Within DFT (r2SCAN), HfZn2 deposited on AlN(0001) is found to have a specific interfacial energy of 0.77 J/m².

HfTiO4 (P2/c) (at 300 K) was studied in DFT (r2SCAN), where its phonon thermal conductivity equals 5.0 W m-1 K-1, its isotopically pure lattice thermal conductivity equals 5.0 W m-1 K-1, its lattice thermal conductivity at a grain size of 100 nm equals 3.9 W m-1 K-1, its phononic thermal diffusivity equals 1.7 mm²/s, its CV equals 2.92 MJ/(m³ K) and its heat-capacity-weighted anharmonic linewidth (% of frequency) equals 2.8.

ordered Sn0.8Ge0.2S0.8Se1.2 (Cm) was studied in PET-MAD-S 1.6+D3(BJ) (machine-learned potential), where its average volume per atom equals 24.2 A^3/atom.

monolayer α-In2Se3 (tetrahedral In down) contacted by Pd(111) was studied in r²SCAN+rVV10 with HSE06 band edges (remark: this method failed a lab check: a barrier's change between two contacts, against spectra), where its n-type SBH equals 0.633 eV and its p-type SBH equals 0.905 eV.

NaNpSn2Cl8 (P-1) was studied in r²SCAN+rVV10, where its formation energy relative to the convex hull equals 73 meV/atom, its cohesive energy equals 3.70 eV atom⁻¹, its mass density equals 3.75 g/cm³ and its heat of formation with spin-orbit effects included equals -1.717 eV atom⁻¹.

CdAl2O4 (Imma) ((001) plane strained biaxially by +4.5%, remaining dimensions unchanged) was studied in DSH, where its computed energy gap equals 4.65 eV.

Within TM, LaPtAlGe (Cmcm) (+2% uniaxial strain along [010], other dimensions held) is found to have a DOS near EF (about ±0.2 eV) of 0.619 states/eV per atom.

Within DFT (r2SCAN), Y4Ir3Ag (R-3m) is found to have a single-crystal elastic constant C11 of 180 GPa, a single-crystal elastic constant C12 of 94.8 GPa, a single-crystal elastic constant C13 of 87.4 GPa, a single-crystal elastic constant C33 of 182 GPa, a single-crystal elastic constant C44 of 42.9 GPa and a single-crystal elastic constant C14 of -5.5 GPa.

Within DFT (r2SCAN), Ag3Zn4Al4 (P-1) is found to have an average volume per atom of 15.7 A^3/atom.

TiNi2Si3 (I4/mmm) was studied in DFT (r2SCAN), where its L* (CIELAB colour) equals 78, its a* equals 1, its color parameter b* equals 1 and its metric chroma C*ab equals 1.

ordered Rb0.5K0.5FeCl4 (C2/m) was studied in r²SCAN+U+rVV10, where its formation energy relative to the convex hull equals 28 meV/atom and its mass density equals 2.34 g/cm³.

Within DFT (r2SCAN), a (110) slab of Sr2CoN2 (I4/mmm) (top layer Sr2CoN2, then Sr2CoN2) is found to have an E_surf of 0.63 J/m².

Holes in C24H20BRb (I-42m) was studied in HSE06 with spin–orbit coupling (remark: The holes are so heavy that they may hop rather than move in bands, which the calculation assumes), where its (PF/τ)_max (300 K) equals 7.3 ×10¹⁰ W/(m K² s), its (PF/τ)_max (600 K) equals 5.9 ×10¹⁰ W/(m K² s) and its (PF/τ)_max (900 K) equals 5.1 ×10¹⁰ W/(m K² s).

Within DFT (r2SCAN), the (112) surface of BaZn2O3 (Immm) is found to have an E_surf of 0.93 J/m².

La2RhAgAu (P21/m) was studied in DFT (r2SCAN), where its plasma frequency ωp equals 2.90 eV, its RMS Fermi velocity equals 3.29 ×10⁵ m/s, its interconnect figure of merit ρλ equals 20.5 ×10⁻¹⁶ Ω m², its smallest principal plasma frequency equals 2.58 eV, its largest intraband plasma frequency equals 3.10 eV and its electrical resistivity times electron mean free path (ρ·λ) for transport along the best axis equals 18.6 ×10⁻¹⁶ Ω m².

Within G₀W₀@r²SCAN (with r²SCAN's spin-orbit coupling added), CsRbKAuPb3Sn (Pc) is found to have a computed direct QP gap (G₀W₀+SOC) of 1.11 eV and a computed energy difference between the lowest direct and fundamental quasiparticle gaps (G₀W₀ including spin–orbit coupling) of 0.06 eV.